Task: estimate the DFT-PBEsol result for Rb₂LiInF₆ (rubidium lithium indium fluoride) (Fm3̄m, No. 225).
Answer: volume 14.7 Å3/atom

Task: estimate the r2SCAN+U+rVV10 result for MnIn₅Br₈ (manganese indium bromide) (R3m, No. 160).
Answer: volume 34.9 Å3/atom

Task: estimate the DFT-r2SCAN result for intermetallic NiRhSn₄ (I4/mcm, No. 140).
Answer: volume 19.6 Å3/atom

Q: What does optB88-vdW give for Sn₄Sr₂Te₅S (C2/m, No. 12)?
A: The volume is 34.1 Å3/atom.

Task: estimate the DFT (LDA) result for V2MoTe6 (C2/m) (-0.75% uniaxial strain along [010]).
Answer: volume 23.8 Å3/atom

Task: estimate the MACE-MPA-0 (machine-learned potential) result for HfNbC₂ (hafnium niobium carbide) (P6̄m2, No. 187).
Answer: volume 13.6 Å3/atom

Task: estimate the r2SCAN+rVV10 result for intermetallic Sc₅CuIn₃ (P6₃/mcm, No. 193).
Answer: volume 21.9 Å3/atom

Q: What does HSE06+D3 give for intermetallic CeRhIn₅ (P4/mmm, No. 123)?
A: The volume is 22.3 Å3/atom.

Q: What does r2SCAN+rVV10 give for C₂₅H₂₀Cl₄O₈S₄Si (I4̄, No. 82)?
A: The volume is 11.9 Å3/atom.

Q: What does DFT-PBEsol give for V₂LiNaSe₃S (C2/m, No. 12) (ε_biax = +3% in the (001) plane)?
A: The volume is 17.6 Å3/atom.

Q: What does r2SCAN+U+rVV10 give for Cs₂RbCrCl₆ (cesium rubidium chromium chloride) (Fm3̄m, No. 225)?
A: The volume is 31.2 Å3/atom.

Q: What does r2SCAN+U give for BaMnB₂O₆ (R3̄, No. 148)?
A: The volume is 11.8 Å3/atom.

Q: What does SCAN+rVV10 give for Be₃CdSeTe₃ (R3m, No. 160) (at p = 2 GPa)?
A: The volume is 23.0 Å3/atom.

Q: What does DFT-r2SCAN give for intermetallic Sr₂PdAl₇ (P4̄m2, No. 115)?
A: The volume is 21.5 Å3/atom.

Q: What does DFT-r2SCAN give for BaRh₂Ge₂ (barium rhodium germanide) (I4/mmm, No. 139)?
A: The volume is 21.4 Å3/atom.

Task: estimate the HISS result for MnFeB₂ (manganese iron boride) (Imm2, No. 44) (remark: doubtful: a missing or small moment may come from starting with too little spin, or none).
Answer: volume 8.0 Å3/atom